Simulation summary

compound & space group & system & method & softest optical mode frequency at q = 0 (negative if unstable) [cm-1] \\
\hline
WV$_3$C$_4$ & Pmm2 & - & MACE-MPA-0 (machine-learned potential) & 152.2 \\
β-ZrSi & Cmcm & +3% biaxial strain in the (010) plane & DFT (PBEsol) & 140.8 \\